At the DFT (r2SCAN) level, the (101) surface of rutile VO2 (P42/mnm) (ending in O over V) shows a surface energy per unit area of 0.96 J m-2. According to DFT-PBEsol, the (001) N$_{3}$Zr$_{4}$ surface (P4/mmm) has a surface energy per unit area of 1.60 J m-2. According to DFT (LDA), the (010) surface of Mg2ZnO3 (Ama2) (11.9 Å film) (remark: doubtful: it includes the strain energy of another functional's geometry) has a surface energy per unit area of 0.93 J m-2. At the HSEsol level, the (110) surface of Y4ZnAl3 (P4/mmm) (12.4 Å film) (remark: doubtful: it includes the strain energy of another functional's geometry) shows a surface energy per unit area of 1.28 J m-2. At the DFT (r2SCAN) level, the (101) surface of TiBi2 (Fddd) shows a surface energy per unit area of 0.66 J m-2. At the DFT (r2SCAN) level, the (101) MnNbP surface (Pnma) shows a surface energy per unit area of 2.35 J m-2. According to DFT (r2SCAN), the (112) surface of Ti5N2 (C2/c) has a surface energy per unit area of 2.27 J m-2. At the DFT (r2SCAN) level, the (102) chalcopyrite CuGaSe$_{2}$ surface (I$\bar{4}$2d) (outermost layer CuGaSe$_{2}$, subsurface CuGaSe$_{2}$) shows a surface energy per unit area of 0.48 J m-2.